Calculations on ScZr4N (space group C2/c) with r2SCAN yield a V/N of 20.3 Å³/atom.

With r²SCAN+rVV10, we obtain for rhombohedral PbBi$_6$S$_{10}$ (space group R$\bar{3}$m, No. 166) a calculated direct gap E$_g$^dir of 0.93 eV and a calculated fundamental gap including spin–orbit effects of 0.36 eV.

With EAM (force field), we obtain for hexagonal Pd$_3$Al (space group P6$_3$/mmc, No. 194) a Voigt–Reuss–Hill shear modulus of 39.82 GPa, a Young's modulus (Voigt–Reuss–Hill average) of 109.5 GPa, an elastic stiffness coefficient c$_{11}$ of 218.8 GPa, an elastic stiffness coefficient c$_{12}$ of 129.7 GPa, an elastic stiffness coefficient c$_{13}$ of 99.49 GPa and an elastic stiffness coefficient c$_{33}$ of 222.2 GPa.

With r²SCAN+U, we obtain for Sc2VO5 (space group C2) a band gap pressure coefficient of -8.5 meV/GPa, a calculated dE_g/d ln V of 1.55 eV, a calculated volume deformation potential of the minimum direct band gap of 1.81 eV, a slope of ln(magnetic moment) vs. ln(volume) of 0.30 and a bulk modulus (K) of 183 GPa.

With r²SCAN+rVV10 shifted to the HSE06 gap, we obtain for CaCm2Te4 (space group P2/m) a principal refractive index at 589 nm (axis inclined 32° to c) of 3.24, a refractive index along the b axis at 589 nm of 3.54 and a refractive index at 589 nm for light polarized at 14° to a of 3.77.

Calculations on tetragonal YMg$_4$Rh$_5$ (space group P4/mmm, No. 123) with r2SCAN yield a formation energy of -0.54 eV atom⁻¹.

Calculations on tetragonal BNH$_2$ (space group P4$_3$2$_1$2, No. 96) (2 GPa) with PET-MAD-S 1.6+D3(BJ) (machine-learned potential) yield a lowest zone-center optical phonon frequency (negative if imaginary) of 64.38 1/cm.

Calculations on LN-type ZnTiO$_3$ (ε$_{biax}$ = -1.5% in the (0001) plane) with HSE06 yield a calculated energy gap of 4.54 eV. Experiment gives unstrained ZnTiO3 (R-3) a band gap of 3.06 eV.

With r²SCAN+rVV10, we obtain for Cs2Cu2TiSe4 (space group P42/mcm) an ab-plane hole mass of 1.3 m0 and a m*$_h$,∥c of 2.8 m0.

Calculations on Li2GeS3 (space group Cmc21) with G0W0@r²SCAN yield a calculated E$_g$,dir − E$_g$ (G0W0, no excitonic effects) of 0.27 eV.

With r²SCAN+rVV10, we obtain for monoclinic MgSbO$_2$Br (space group P2$_1$/m, No. 11) an energy spacing of the two uppermost valence bands of 1.09 eV.

Calculations on triclinic NaSrP$_3$O$_9$ (space group P$\bar{1}$, No. 2) with r2SCAN yield a modulus of rigidity of 28.3 GPa, a modulus of elasticity of 71.9 GPa, a Poisson's ratio ν of 0.27, a crystal density of 3.13 g/cm³, a bulk modulus (K) of 49.6 GPa and an elastic anisotropy (universal index) of 1.4.

With r²SCAN+rVV10, we obtain for orthorhombic GeO (space group Pmn2$_1$, No. 31) an electron effective mass along a of 0.36 m0, an effective mass of electrons along the crystallographic b axis of 0.44 m0 and an effective electron mass in the c direction of 0.46 m0.

Calculations on Pm-3m Ca3SnO(110) on R-3m KErTe2(10-14) with r²SCAN+rVV10 yield an ideal work of separation of 0.574 J/m², a d$_{min}$ (film–substrate) of 2.99 Å and an interface dipole potential step ΔV of -0.637 eV.

Calculations on triclinic Gd$_2$W$_2$O$_9$ (space group P$\bar{1}$, No. 2) with r2SCAN yield a stiffness matrix element C$_{24}$ of -2.6 GPa, a stiffness matrix element C$_{25}$ of -7.3 GPa, a stiffness matrix element C$_{26}$ of 5.5 GPa, a stiffness matrix element C$_{34}$ of 13.3 GPa, a stiffness matrix element C$_{35}$ of -27.4 GPa and a stiffness matrix element C$_{36}$ of -5.7 GPa.

With r²SCAN and r²SCAN+rVV10, we obtain for tetragonal In$_2$Te$_5$ (space group I4/m, No. 87) an ion-clamped dielectric constant of 12.4, a vibrational part of the static dielectric constant of 9.00, a real part of the refractive index of 3.52, a linear birefringence of 0.593, a R (below E$_g$) of 0.311 and an α$_e$ of 45.6 Å³ per formula unit.